formula & symmetry & theory & remark & result \\
\hline
orthorhombic V$_{3}$Al$_{5}$Be$_{4}$O$_{16}$ & No. 31 & r²SCAN+U & the magnetic order is undecided & largest atomic moment 1.56 μB; magnetisation 0.10 T; lead of parallel spins over the best other order -1 meV per magnetic atom \\
NiGaO3 & R3 & r²SCAN+U & - & largest atomic moment 1.59 μB; lead of parallel spins over the best other order 7 meV per magnetic atom \\
trigonal TaHfC & No. 156 & DFT (r2SCAN) & the magnetic order is undecided & largest atomic moment 0.06 μB; magnetisation 0.09 T; size of the spin polarisation at Fermi level 26 % \\
monoclinic Hf$_{2}$NiO$_{6}$ & No. 14 & r²SCAN+U & - & largest atomic moment 0.76 μB; magnetisation 0.00 T; size of the spin polarisation at Fermi level 100 %; lead of parallel spins over the best other order 21 meV per magnetic atom \\